First-principles data

HSE gives AlPt7 (Fm-3m, #225) a unit-cell volume of 478.4 Å³, a number of atoms in the cell of 32 and a volume per atom of 14.95 Å³. LDA gives ordered Cd0.5Zn0.5SiSbP (C2, #5) a unit-cell volume of 372.3 Å³ and a number of atoms in the cell of 16.